Calculated properties

r2SCAN meta-GGA gives MoPdPt$_4$ in C2/m an energy above hull (E$_{hull}$) of 40 meV/atom, an E$_{coh}$ of 5.61 eV per atom, a N(E$_F$) of 1.04 per eV per atom, a band value of the electronic specific heat coefficient of 14.64 mJ/(mol K²), a density of 17.98 g/cm3 and a formation energy with SOC of -0.190 eV per atom.